Computed values

Task: estimate the PET-OMAD-S (machine-learned potential) result for AlPt$_{5}$Mg$_{4}$ in P4/mmm.
Answer: volume of the unit cell 151.4 Å³ and number of atoms in the cell 10

Task: estimate the PET-OMAD-S (machine-learned potential) result for ferroelectric lithium niobate in R3c.
Answer: unit cell volume (hexagonal axes, 30 atoms) 315.5 Å³ and volume per atom 10.52 Å³

Q: What does r2SCAN+rVV10 give for AgCuC$_{4}$N$_{6}$ in Amm2?
A: The volume of the unit cell is 620.8 Å³ and the number of formula units Z is 4.

Task: estimate the MACE-MPA-0 (machine-learned potential) result for HfSeI$_{2}$ in R3m.
Answer: unit cell volume (hexagonal axes) 447.1 Å³, number of formula units Z 3 and volume per atom 37.25 Å³

Task: estimate the r²SCAN result for RhPd$_{2}$Se$_{6}$ in R-3.
Answer: volume of the conventional unit cell (hexagonal axes) 550.0 Å³ and number of atoms in the cell 27

Q: What does MS0 give for GaB$_{2}$NAs$_{2}$ in P3m1?
A: The unit cell volume (6 atoms) is 78.65 Å³ and the volume per atom is 13.11 Å³.

Task: estimate the r2SCAN+rVV10 result for ZrTeSe in P3m1.
Answer: volume of the unit cell 85.14 Å³, number of atoms in the cell 3 and volume per atom 28.38 Å³

Task: estimate the PBEsol result for tin nitride in R-3m.
Answer: cell volume V (hexagonal axes, 21 atoms) 272.2 Å³

Q: What does r²SCAN give for Mg$_{5}$AsP$_{7}$ in Cm?
A: The unit cell volume (26 atoms) is 484.6 Å³.

Task: estimate the SevenNet-0 (machine-learned potential) result for Mg$_{2}$SbAs$_{3}$ in C2.
Answer: unit-cell volume 315.7 Å³, number of formula units Z 2 and volume per atom 26.31 Å³

Q: What does r²SCAN give for CdO in Fm-3m?
A: The unit cell volume (8 atoms) is 104.2 Å³.

Q: What does r²SCAN give for Ru$_{3}$ReLu$_{2}$ in P6$_{3}$/mmc?
A: The unit-cell volume is 206.8 Å³ and the number of formula units Z is 2.